Computed values

Compound  Space group  Functional  Remark  Result
CaF₆K₂Pd  R3̄, no. 148  r²SCAN  -  total magnetic moment 0.00 μB per formula unit
Eu₃Pt₄Sc  P4/mmm, no. 123  r²SCAN  another spin order may be lower  magnetic moment 20.75 μB per formula unit